First-principles data

Cu3Al (R-3m) by r2SCAN → EFG Vzz (Cu) 3.00 ×10²¹ V/m², quadrupole asymmetry parameter for copper 0.53, magnitude of e²qQ/h at the Cu site 16.0 MHz, Cu NQR frequency ν_NQR (highest line) 8.35 MHz, EFG Vzz (Al) 0.26 ×10²¹ V/m², quadrupole asymmetry parameter for aluminum 0.00
monoclinic Au₂Bi₅Sr₄ (P2/m) by r²SCAN+rVV10 → Sr 4d partial density of states at the Fermi level per eV per Sr atom 0.28, Au 5d partial density of states at the Fermi level per eV per Au atom 0.049, Bi 6s partial density of states at the Fermi level per eV per Bi atom 0.022, Bi 6p partial density of states at the Fermi level per eV per Bi atom 0.49